DFT results

Calculations on Na2Ba2UO2S4 (P-1) with r²SCAN+rVV10 yield a magnetic moment of 0.00 μB/formula unit.